## LiYbF4 (space group I41/a)
r²SCAN results
remark: the magnetic order is undecided
total magnetic moment: 1.00 μB per formula unit

## AlSbO4 (space group No. 113)
r2SCAN+rVV10 results
total spin moment: 0.00 μB/formula unit

## YVO4 (space group No. 14)
r²SCAN results
magnetic moment: 0.00 μB/formula unit

## Zn4B6O12Se (space group I-43m)
HSE06 results
net moment per formula unit: 0.00 μB

## FeHC5O4 (space group C2/m)
r²SCAN results
magnetic moment: 4.00 μB per formula unit

## AuTlAs2 (space group C2/m)
r²SCAN results
M_tot: 0.00 μB per formula unit

## Cu2(HCO3)(NO3)3 (space group P-1)
r2SCAN+U+rVV10 results
remark: the magnetic order is undecided
total spin moment: 0.00 μB per formula unit

## RbMnCrF6 (space group No. 216)
PBE results
magnetic moment per formula unit: 8.00 μB

## CuMn4AsTe3 (space group No. 17)
r2SCAN+rVV10 results
magnetic moment per formula unit: 0.00 μB

## MnCo4InGa2 (space group No. 47)
r²SCAN results
remark: doubtful; another spin order may be lower
net moment per formula unit: 5.13 μB

## TaNb2C2 (space group No. 15)
r²SCAN results
magnetic moment: 0.00 μB/formula unit

## BaCeAuSe3 (space group No. 63)
r2SCAN+rVV10 results
total spin moment: 0.00 μB/formula unit

## LiZnAsO4 (space group No. 82)
r²SCAN results
total spin moment: 0.00 μB per formula unit

## Ba2TcO4 (space group No. 139)
r²SCAN results
total magnetic moment: 0.00 μB per formula unit

## L10 FePt (space group No. 123)
TM results
total magnetic moment: 3.28 μB per formula unit

## Sr2Fe3O5 (space group No. 71)
PBEsol results
remark: another spin order may be lower
magnetic moment per formula unit: 10.60 μB